Simulation summary

| Compound | Symmetry | Case | Functional | Remark | Directionally averaged tensile surface stress [N/m] |
|---|---|---|---|---|---|
| half-Heusler YAuSn | F-43m | (110) surface, ending in YAuSn over YAuSn | r²SCAN | - | 1.2 |
| WP2 | Cmc21 | (100) surface, ending in WP2 over WP2 | r²SCAN | - | 1.6 |
| tetragonal Y2FeAl4Ge2(103) slab | I4/mmm | top layer Y, then Al | r²SCAN | - | 0.8 |
| matlockite-type GdOCl(001) slab | - | top layer Cl, then Gd | r²SCAN | - | 1.8 |
| tetragonal LaRh2B2C(112) slab | I4/mmm | top layer B, then LaRh2C | r²SCAN | - | 1.7 |
| Mn3Fe2Si3 | P63/mcm | (10-11) surface, ending in Mn over FeSi | r²SCAN | - | 1.7 |
| monoclinic NbMo4(110) slab | C2/m | top layer Mo, then Mo and Nb | r²SCAN | - | 1.8 |
| tetragonal GaTi8N4(001) slab | I4/m | top layer GaTi8N4, then GaTi8N4 | r²SCAN | - | 0.6 |
| orthorhombic ZnF2(011) slab | Pbcn | top layer F, then Zn | r²SCAN | - | 0.5 |
| monoclinic La4N2Se3(101) slab | C2/c | top layer N, then LaSe | r²SCAN+rVV10 | - | 0.5 |
| orthorhombic ZrRh(010) slab | Cmcm | top layer Rh, then Zr | r²SCAN | - | 2.9 |
| orthorhombic Er2Ru3Ge5(010) slab | Ibam | top layer Ge, then Ru | r²SCAN | - | 1.5 |
| L12 MnPt3 | Pm-3m | (111) surface, ending in MnPt3 over MnPt3 | r²SCAN | - | 2.9 |
| CuMnTe4 | P2/m | (001) surface, ending in half a plane of Cu over Te | r²SCAN+rVV10 | - | 0.1 |
| pyrochlore Y2V2O7(211) slab | - | top layer a half-occupied layer of YV, then 2 O | r²SCAN | - | 0.0 |
| tetragonal ThBi2(101) slab | P4/nmm | top layer Bi, then Bi and Th | r²SCAN+rVV10 | - | 1.4 |
| Na3As-type Na3P(10-10) slab | - | top layer a half-occupied layer of Na, then Na2P | r²SCAN | - | 0.7 |
| D019 Co3Pt(0001) slab | - | top layer Co3Pt, then Co3Pt | r²SCAN | - | 2.6 |
| orthorhombic Ti4SiN2(100) slab | Cmcm | top layer Ti4SiN2, then Ti4SiN2 | r²SCAN | - | 1.5 |
| Sb2Te2S | R-3m | (01-111) surface, ending in Te over Sb | r²SCAN+rVV10 | - | 0.0 |
| trigonal Bi2Se(01-12) slab | P-3m1 | top layer Bi, then Bi and Se | r²SCAN+rVV10 | - | 0.4 |
| Sc5Si2Te | I4/mcm | (101) surface, ending in half a plane of Sc over Sc and Si | r²SCAN | - | 0.7 |
| orthorhombic Pt3Ge2(001) slab | Pnma | top layer 2 Ge (out of Pt4Ge4), then Pt, Pt4Ge2 (out of Pt4Ge4) and Pt | r²SCAN | - | 1.1 |
| BaAl2Se4 | P4/nbm | (110) surface, ending in half a plane of Ba over Se | r²SCAN+rVV10 | - | -0.1 |
| hexagonal Gd2Tl(11-20) slab | P6_3/mmc | top layer Gd2Tl, then Gd2Tl | r²SCAN | - | 1.3 |
| W3P | I-42m | (101) surface, ending in half a plane of P over W | r²SCAN | - | 2.9 |
| monoclinic Y4Co2InGe4(100) slab | C2/m | top layer a half-occupied layer of In, then Ge | r²SCAN | - | 0.3 |
| orthorhombic YCoSn(001) slab | Pnma | top layer Y, then Sn | r²SCAN | - | 0.4 |
| triclinic C8H8NO9Pr(1-10) slab | P-1 | top layer a half-occupied layer of H, then C, H, HO, 2 H, CO, C and CHO3 | r²SCAN+rVV10 | 4f levels left out | 0.6 |
| monoclinic MgSc5N6(10-1) slab | C2/m | top layer MgSc5N6, then MgSc5N6 | r²SCAN | - | 3.4 |
| monoclinic Tm2Mo3Si4(001) slab | P2_1/c | top layer a half-occupied layer of Mo, then Tm | r²SCAN | - | 2.2 |
| Sc5IrIn4 | P4/mmm | (105) surface, ending in Sc over Sc3IrIn4 | r²SCAN | - | 1.6 |